Simulation summary

Formula	Space group	System	Method	Calculated bandgap energy [eV]
MgAl2O4 spinel	Fd-3m	-	SCAN	6.2
α-INZr	-	-	rev-vdW-DF2	1.2
Al6Cd4O12Se	I-43m	-	HSE06	4.1
Ca2F6Hg	Immm	+1.2% (001) biaxial strain	DD-RSH-CAM	8.7